Calculated properties

When Fm3̄m MgSe(100) grown on F4̄3m CdS(100) is calculated with r²SCAN+rVV10, the work of interfacial separation is 0.458 J m⁻², the d_min (film–substrate) is 2.60 angstrom and the interface dipole Δ is -0.176 eV.
When a film of Sc(0001) on B-ended HfB₂(0001) (aluminium diboride structure) is calculated with r²SCAN+rVV10, the work of separation (WoS) is 7.52 J m⁻², the work of adhesion W_ad (at most 2γ_metal) is 3.00 J m⁻², the Young–Dupré contact angle is 0 deg and the interlayer distance at the interface is 1.70 angstrom.
When P6₃/mmc La(0001) grown on Pnnm Bi₂O₂S(110) is calculated with r²SCAN+rVV10 (remark: this method failed a lab check: work of separation), the work of interfacial separation is 2.76 J m⁻².
When Fd3̄m LaRh₂(110) grown on P6₃mc AlN(112̄0) is calculated with r²SCAN+rVV10 (remark: this method failed a lab check: work of separation), the work of interfacial separation is 2.23 J m⁻².
We ran r²SCAN+rVV10 on Pm-3m ScPt3(111) on P63/mmc V2AlC(0001) and found that its work of interfacial separation is 5.52 J m⁻², its d_min (film–substrate) is 2.64 angstrom and its Φ(ScPt₃) − Φ(V₂AlC) is -0.08 eV.
When Pm-3m NbIr3(100) on Pnma SrNbO3(010) is calculated with r²SCAN+rVV10, the work of interfacial separation is 4.05 J m⁻², the d_min (film–substrate) is 2.04 angstrom and the Φ(NbIr₃) − Φ(SrNbO₃) is 3.02 eV.
We ran r²SCAN+rVV10 on I4₁/a CaZnF₄(001) grown on Cmcm Ta₃N₅(110) and found that its work of interfacial separation is 1.12 J m⁻², its d_min (film–substrate) is 1.91 angstrom and its interface dipole Δ is -0.52 eV.
When R3̄m RbSmO₂(0001) grown on P6̄m2 InSe(0001) is calculated with r²SCAN+rVV10, the work of interfacial separation is 0.29 J m⁻² and the d_min (film–substrate) is 3.61 angstrom.